DFT results

Calculations on β-GaS [P63/mmc] with the study of doping limits (r2SCAN+rVV10, against HSE06's band edges) yield an n-type Fermi-level pinning position below the conduction band edge of -0.31 eV and a p-type doping limit relative to the valence band maximum of -0.45 eV.